First-principles data

- hexagonal InGaO3 in No. 194, magnesium-on-gallium substitution (Mg(Ga)): hybrid DFT (HSE06) 0–0 transition energy for electron capture starting from charge state 0 2.40 eV, relaxation energy for electron capture in charge state 0 1.13 eV, average vibrational quantum for electron capture by a centre of charge 0 57 meV, lower-bound estimate of the Huang–Rhys parameter S for electron trapping in charge state 0 19.6, configuration-coordinate crossing-point barrier for electron capture by the 0 charge state 0.36 eV, PL peak position for radiative electron capture by the 0 charge state 1.27 eV
- Fe2Ni6Cu in C2/m: DFT (r2SCAN) bulk modulus B 204 GPa
- BaCuGaF6 in C2, holes: HSE06 + spin-orbit coupling (remark: The holes are so heavy that they may hop rather than move in bands, which the calculation assumes) thermoelectric power at 900 K and a carrier density of 1e+18 cm⁻³ 813 μV K⁻¹, thermoelectric power at 900 K and a carrier density of 1e+19 cm⁻³ 615 μV K⁻¹, thermoelectric power at 900 K and a carrier density of 1e+20 cm⁻³ 416 μV K⁻¹, thermoelectric power at 900 K and a carrier density of 1e+21 cm⁻³ 212 μV K⁻¹
- C6H4BF3N2Se in No. 2: r²SCAN+rVV10 principal EFG component V_zz at the B site 0.28 ×10²¹ V/m², η_Q(B) 0.18, magnitude of e²qQ/h at the B site 0.276 MHz, position of the highest-frequency peak in the boron NQR spectrum 0.139 MHz, principal EFG component V_zz at the Se site 48.1 ×10²¹ V/m², η_Q(Se) 0.67
- P in place of As at the interface of Pd(001) on GaAs(001), 1.56×10¹⁴ per cm²: DFT (r2SCAN) (remark: an idealized interface; this method failed its lab check on Si and Ge) E_rel (As site, GaAs interior, main interface site = 0) 0.03 eV, energy change on moving the impurity from the main interface site to the arsenic site in the eighth atomic layer of GaAs 0.03 eV, energy on the As site in the fourth atomic layer of GaAs relative to the main interface site 0.04 eV, energy at the As site in the second atomic layer of GaAs relative to the main interface site 0.00 eV
- ZrSe5 in No. 63: r²SCAN+rVV10 (remark: has imaginary modes; without LO-TO splitting) ω_max(Γ) 307 cm-1
- titanium(IV) oxide-II in No. 60, titanium self-interstitial (Ti(i)): the study of a defect in HSE06 (with r²SCAN's lattice and size correction) donor level below the CBM (HSE06) 0.04 eV, deepest defect transition level measured from the nearer of the VBM and CBM (HSE06) 1.03 eV
- NiPd3Ge2 in Ibam: DFT (r2SCAN) electron occupation of the 4p subshell per germanium atom 2.8, mean energy of the filled germanium 4p states measured from the Fermi level -4.54 eV
- Li2Mn4N3 in P21/c: DFT (r2SCAN) computed band gap 0.00 eV
- Zr3NbZn2 in Cmmm: DFT (r2SCAN) Zr 4d contribution to N(E_F) in states per eV per Zr atom 1.07, Nb 4d contribution to N(E_F) in states per eV per Nb atom 1.56, Zn 3d contribution to N(E_F) in states per eV per Zn atom 0.019
- BaCe2ZnS5 in I4/mcm: r²SCAN and HSE06 static dielectric constant ε_0 20.8
- SrFeRuO6 in No. 149, at T = 600 K: r²SCAN+U wavenumber below which modes carry 50% of the heat in a polycrystal with 100 nm grains 80 cm-1, wavenumber below which modes carry 90% of the heat in a polycrystal with 100 nm grains 283 cm-1